Simulation summary

formula  space group  case  method  remark  result
CaLa2TiO6  R3  -  EV93  doubtful  CBM effective mass 3.34 m0
BiGa$_2$BO$_6$  #15  conduction electrons  HSE06 + spin-orbit coupling  -  Seebeck coefficient at 900 K and a carrier concentration of 1e+18 cm⁻³ -755 uV/K; Seebeck coefficient at 900 K and a carrier concentration of 1e+19 cm⁻³ -556 uV/K; Seebeck coefficient at 900 K and a carrier concentration of 1e+20 cm⁻³ -358 uV/K; Seebeck coefficient at 900 K and a carrier concentration of 1e+21 cm⁻³ -159 uV/K
La3MgAl2O9  P-3m1  -  r²SCAN  -  average QTAIM atomic volume of La 17.1 Å^3; average QTAIM atomic volume of Mg 4.0 Å^3; average QTAIM atomic volume of Al 3.0 Å^3; average QTAIM atomic volume of O 11.9 Å^3
NbIr$_7$  #225  193Ir Mössbauer spectroscopy  r²SCAN  -  site-averaged isomer shift δ$_{IS}$ (rel. to Ir metal) 0.22 mm/s